DFT results

Within DFT-r2SCAN, SrRh₄Sb₂ (space group P4₂/mnm) is found to have an unscreened intraband plasma energy of 3.56 eV, a lowest principal unscreened plasma frequency of 2.50 eV, a position of the lowest plasmon resonance of 14.13 eV, a localised surface plasmon Q factor (−ε1/ε2) for 633 nm light of 0.31, a solar absorptance at zero transmittance of 39 % and a daylight transmittance of a 10 nm film of 23 %.

Y₅Sc₄ (space group I4/mmm) was studied in DFT-r2SCAN, where its unscreened intraband plasma energy equals 2.06 eV, its lowest principal unscreened plasma frequency equals 1.89 eV, its position of the lowest plasmon resonance equals 12.33 eV, its localised surface plasmon Q factor (−ε1/ε2) for 633 nm light equals 0.24, its solar absorptance at zero transmittance equals 44 % and its daylight transmittance of a 10 nm film equals 33 %.

Sc₆GeAs₃P₂ (space group C2/m) was studied in DFT-r2SCAN, where its unscreened intraband plasma energy equals 2.87 eV, its lowest principal unscreened plasma frequency equals 2.54 eV, its position of the lowest plasmon resonance equals 17.24 eV, its solar absorptance at zero transmittance equals 56 %, its daylight transmittance of a 10 nm film equals 35 % and its spectral width of the hyperbolic regime equals 0.00 eV.

Within r2SCAN+rVV10, La₂YHfAs₄ (space group P2/m) is found to have an unscreened intraband plasma energy of 3.66 eV, a lowest principal unscreened plasma frequency of 3.59 eV, a position of the lowest plasmon resonance of 0.96 eV, an energy width of the transparent range above the plasmon of 0.15 eV, a solar absorptance at zero transmittance of 62 % and a daylight transmittance of a 10 nm film of 37 %.